DFT results

Within PET-OMAD-S (machine-learned potential), trigonal Hf3Ta2NbC6 (P-3m1) is found to have a cell volume V of 138.2 Å³, a number of atoms in the cell of 12 and a volume per atom of 11.52 Å³. Within PBEsol, tetragonal HfTaC2 (P4/mmm) is found to have a unit-cell volume (4 atoms) of 46.29 Å³. Within r²SCAN+rVV10, KVOCl4 (C2) is found to have a conventional cell volume of 315.3 Å³ and a number of formula units Z of 2. triclinic Rh2AlInO8 (P-1) was studied in PBEsol, where its cell volume equals 127.3 Å³ and its number of formula units Z equals 1. Within SevenNet-0 (machine-learned potential), orthorhombic Co5CuIn6 (Cmmm) is found to have a volume of the conventional unit cell of 373.2 Å³ and a number of formula units Z of 2. Within HSE06, orthorhombic Na2CdBr4 (Cmmm) is found to have a unit-cell volume of 421.5 Å³, a number of formula units Z of 2 and a volume per atom of 30.11 Å³. Within rMS-RPBEl, monoclinic In2GaAlSb3P (Cm) is found to have a unit cell volume of 483.6 Å³ and a number of formula units Z of 2. Within SevenNet-0 (machine-learned potential), MgZnSi2O6 (R3) is found to have a unit cell volume (hexagonal axes) of 275.8 Å³ and a number of formula units Z of 3. Within r²SCAN+D3(BJ), monoclinic Hf2ZrS3Se3 (Cm) is found to have a conventional cell volume of 430.2 Å³, a number of atoms in the cell of 18 and a volume per atom of 23.90 Å³. Within PBEsol, hexagonal RuCrCN (P63mc) is found to have a unit-cell volume (8 atoms) of 71.46 Å³. Sc5BSn3 (P63/mcm) was studied in PBEsol, where its volume of the unit cell equals 365.8 Å³ and its number of atoms in the cell equals 18. BaSrHf2O6 (I-42m) was studied in PBEsol (remark: doubtful), where its unit cell volume equals 280.7 Å³ and its number of formula units Z equals 2.